Task: estimate the DFT (r2SCAN) result for the (100) surface of tetragonal Ca5Pt3 (I4/mcm, no. 140) (outermost layer Ca, subsurface Pt).
Answer: work function 3.07 eV

Q: What does DFT (r2SCAN) give for orthorhombic Au4Ga4Sn3 (Immm, no. 71)?
A: The energy of formation is -0.08 eV/atom.

Task: estimate the DFT (r2SCAN) result for hexagonal CSi3Ti5 (P6_3/mcm, no. 193).
Answer: states at the Fermi level 0.57 per eV per atom

Q: What does hybrid DFT (HSE06) give for orthorhombic AgV2 (Fmmm, no. 69) (remark: without LO-TO splitting)?
A: The top optical phonon is 319 cm-1.

Q: What does DFT (r2SCAN) give for Ac (Fm-3m)?
A: The mean Bader charge (Ac) is 0.00 e.

Task: estimate the r2SCAN+rVV10 result for triclinic C8H20N22O6 (P-1, no. 2).
Answer: electron density of states mass 11 m_e, effective density of conduction states at 300 K 9.7e+20 per cm³, distance to the next conduction band 0.04 eV, hole mass 4.0 m_e, hole density of states mass 7.8 m_e and effective density of valence states at 300 K 5.5e+20 per cm³

Q: What does r2SCAN+rVV10 give for Cs2CaIBr3 (Immm)?
A: The energy above hull is 63 meV/atom, the cohesive energy is 3.44 eV/atom, the density is 3.65 g/cm³ and the formation energy with spin-orbit coupling is -2.057 eV/atom.

Q: What does DFT (r2SCAN) give for tin on the aluminum site in tetragonal AlFe2W (P4/mmm, no. 123) (1-in-8 replacement) (remark: doubtful: the cells may be in different spin or electronic states, so their differences needn't come from the stated change)?
A: The density of states within about 0.4 eV of the Fermi level is 0.693 states/eV per atom.

Task: estimate the DFT (r2SCAN) result for trigonal Cu2P2Y (P-3m1, no. 164).
Answer: permittivity at 633 nm (ε1) 2.8 and permittivity at 633 nm (ε2) 6.7

Task: estimate the r2SCAN+SOC result for holes in MgZn2O3 (P-3m1).
Answer: highest power factor over relaxation time (300 K) 42 ×10¹⁰ W/(m K² s), highest power factor over relaxation time (600 K) 100 ×10¹⁰ W/(m K² s) and highest power factor over relaxation time (900 K) 130 ×10¹⁰ W/(m K² s)

Task: estimate the DFT-PBEsol result for lead on the magnesium site in tetragonal Au5MgSr (I-4m2, no. 119) (1-in-4 replacement).
Answer: substitution energy 1.41 eV

Q: What does r2SCAN+U give for monoclinic F6Li3U (P2_1/m, no. 11)?
A: The bulk modulus is 77 GPa.